Simulation summary

According to DFT-HSE06, an Au_Ta center in amorphous O71.43Ta28.57 (mean value for the sites sampled) (remark: this method failed its lab check; a learned potential made the glass) has an ε(-4/-3) − Ev of 2.70 eV, an Ec − ε(-4/-3) of 2.18 eV, an ε(-2/0) − Ev of 1.83 eV, an Ec − ε(-2/0) of 3.06 eV, an ε(-4/-2) − Ev of 2.96 eV and an Ec − ε(-4/-2) of 1.93 eV.

At the DFT-HSE06 level, an O_P center in BeZnSi2P4 (I-4, No. 82) (remark: further charges may be stable) shows an ε(-1/+1) − Ev of 1.41 eV and an Ec − ε(-1/+1) of 0.56 eV.

At the DD-RSH-CAM level, a Te_As center in Sr3Si2As4 (C2/c, No. 15) (on the 8f position with (x, y, z) = (0.24, 0.43, 0.25)) shows an ε(0/+1) − Ev of 1.56 eV and an Ec − ε(0/+1) of 0.03 eV.

According to DFT-HSE06, a Sn_In center in In3AsSe6 (P-1, No. 2) (on the 2i (0.04, 0.17, 0.12) site) has an ε(0/+1) − Ev of 1.05 eV, an Ec − ε(0/+1) of 0.36 eV, an ε(-1/0) − Ev of 1.07 eV and an Ec − ε(-1/0) of 0.34 eV.

According to DD-RSH-CAM, a H_i center in Ba2GeAs2 (P21/c, No. 14) has an ε(0/+1) − Ev of 0.54 eV, an Ec − ε(0/+1) of 0.46 eV, an ε(-1/0) − Ev of 0.68 eV and an Ec − ε(-1/0) of 0.31 eV.

According to DFT-r2SCAN, Ca on Zr's site next to La on Zr's site in monoclinic ZrO2 (P21/c) (remark: the host may rearrange around Ca_Zr–La_Zr(-1)) has an ε(-3/-1) − Ev of 0.99 eV.

At the DD-RSH-CAM level, a C_As center in ordered CdGe0.5Si0.5As2 (I-4, No. 82) shows an ε(-1/0) − Ev of 0.02 eV and an Ec − ε(-1/0) of 1.08 eV.

According to DFT-HSE06, P on Si's site next to interstitial O in β-Si3N4 (P63/m) (remark: the host may rearrange around P_Si–O_i(-3)) has an ε(-3/-1) − Ev of 4.89 eV and an Ec − ε(-3/-1) of 0.89 eV.

According to DFT-HSE06, O on N's site in YZn3N3 (P63/mmc) (site 4f at 1/3 2/3 0.08) has an ε(0/+1) − Ev of 1.84 eV and an Ec − ε(0/+1) of 0.00 eV.

At the DFT-r2SCAN level, a F_O center in amorphous O66.67Te33.33 (mean value for the sites sampled) (remark: the same calculation in HSE06 failed its lab check; a learned potential made the glass) shows an ε(0/+1) − Ev of 2.37 eV, an ε(-1/0) − Ev of 1.49 eV and an ε(-1/+1) − Ev of 1.93 eV.

According to r2SCAN with HSE06 band edges, a F_O center in Mg3TeO6 (magnesium orthotellurate) (R-3, No. 148) (on the 18f position with (x, y, z) = (0.03, 0.2, 0.4)) (remark: further charges may be stable) has an ε(-1/+1) − Ev of 3.84 eV and an Ec − ε(-1/+1) of 1.26 eV.

According to DFT-HSE06, a Co_Nb center in baddeleyite-type niobium(V) oxynitride has an ε(0/+1) − Ev of 0.17 eV, an Ec − ε(0/+1) of 2.60 eV, an ε(-2/0) − Ev of 0.99 eV, an Ec − ε(-2/0) of 1.77 eV, an ε(-3/-2) − Ev of 1.60 eV and an Ec − ε(-3/-2) of 1.17 eV.

At the r2SCAN+rVV10 with HSE06 band edges level, a N_Te center in Cd2ZnTe3 (Cc, No. 9) (Wyckoff site 4a, x = 0.12, y = 0.43, z = 0.36) shows an ε(-1/0) − Ev of 0.05 eV and an Ec − ε(-1/0) of 1.71 eV.

At the DD-RSH-CAM level, Mg on Sc's site in Sc2S3 (Fddd) (site 16g at 0.12 0.12 0.38) (remark: further charges may be stable) shows an ε(-1/+1) − Ev of 0.15 eV and an Ec − ε(-1/+1) of 2.22 eV.

At the DFT-r2SCAN level, H_i-P_Si in low quartz (silicon(IV) oxide) (remark: P_Si–H_i(+2) is lower with its parts further apart) shows an ε(0/+2) − Ev of 2.31 eV.

At the DD-RSH-CAM level, interstitial Li in Cu3N (Pm-3m) shows an ε(0/+1) − Ev of 1.26 eV and an Ec − ε(0/+1) of 0.02 eV.

According to DFT-HSE06, a Te_Sb center in SrLaSbTe (R3m, No. 160) has an ε(0/+1) − Ev of 0.90 eV and an Ec − ε(0/+1) of 0.01 eV.

At the DD-RSH-CAM level, Zr on Si's site in Si2ON2 (Cmc21) (remark: further charges may be stable) shows an ε(0/+1) − Ev of 1.01 eV, an Ec − ε(0/+1) of 7.12 eV, an ε(-2/0) − Ev of 6.67 eV, an Ec − ε(-2/0) of 1.47 eV, an ε(-3/-2) − Ev of 7.78 eV and an Ec − ε(-3/-2) of 0.36 eV.

At the DFT-HSE06 level, La on Ba's site in Ba2CaWO6 (I4/m) (remark: further charges may be stable) shows an ε(0/+1) − Ev of 4.00 eV and an Ec − ε(0/+1) of 0.33 eV.

At the r2SCAN with HSE06 band edges level, F vacancy in BaGeOF4 (Pbcm) (site 8e at 0.32 0.58 0.52) (remark: further charges may be stable) shows an ε(-1/+1) − Ev of 4.12 eV and an Ec − ε(-1/+1) of 2.16 eV.

At the DFT-HSE06 level, O vacancy in Lu3AlO6 (Cmc21) (site 8b at 0.16 0.02 0.27) (remark: further charges may be stable) shows an ε(+1/+2) − Ev of 3.34 eV, an Ec − ε(+1/+2) of 2.45 eV, an ε(0/+1) − Ev of 4.17 eV and an Ec − ε(0/+1) of 1.62 eV.

At the DFT-HSE06 level, Zn on Sr's site in Sr2ZnP2 (Ibam) shows an ε(-2/0) − Ev of 0.99 eV and an Ec − ε(-2/0) of 0.41 eV.

According to r2SCAN with HSE06 band edges, interstitial N in YWN3 (P21/m) (remark: further charges may be stable) has an ε(-3/-1) − Ev of 2.13 eV and an Ec − ε(-3/-1) of 0.26 eV.

According to r2SCAN with HSE06 band edges, a Sb_Se center in PtGeSe (Pca21, No. 29) has an ε(-1/0) − Ev of 0.12 eV and an Ec − ε(-1/0) of 0.73 eV.

According to DD-RSH-CAM, a Mg_i center in Al7BN8 (Cm, No. 8) has an ε(+1/+2) − Ev of 3.61 eV and an Ec − ε(+1/+2) of 2.36 eV.

At the r2SCAN with HSE06 band edges level, a La_Ca center in monoclinic monocalcium gallate (Wyck. 4e, frac. coords [-0.0, 0.21, 0.13]) shows an ε(0/+1) − Ev of 4.83 eV and an Ec − ε(0/+1) of 0.05 eV.

According to DFT-HSE06, a Mg_In center in InSb2S4Cl (C2/m, No. 12) has an ε(-1/0) − Ev of 0.01 eV and an Ec − ε(-1/0) of 2.19 eV.

At the r2SCAN+rVV10 with HSE06 band edges level, a Sr_Ag center in AgAlTeSe (I212121, No. 24) shows an ε(0/+1) − Ev of 2.04 eV and an Ec − ε(0/+1) of 0.03 eV.

At the PBE0 level, H_i-W_In in InGaZnO4 (indium gallium zinc oxide) (P2/m, No. 10) (compositionally ordered alloy) (remark: W_In–H_i(+4) may not be converged) shows an ε(+3/+4) − Ev of 2.12 eV.

At the DFT-HSE06 level, a Li_i center in Cs(NH3)NH2 (Pnma, No. 62) shows an ε(0/+1) − Ev of 3.81 eV and an Ec − ε(0/+1) of 0.12 eV.

At the DFT-HSE06 level, a Ca_Rb center in RbH2I3O9 (P1, No. 1) (Wyckoff site 1a, x = 0.28, y = 0.63, z = 0.3) shows an ε(-1/+1) − Ev of 3.02 eV and an Ec − ε(-1/+1) of 1.83 eV.

According to r2SCAN with HSE06 band edges, a Br_S center in tetragonal palladium monosulfide (remark: further charges may be stable) has an ε(0/+1) − Ev of 0.83 eV and an Ec − ε(0/+1) of 0.02 eV.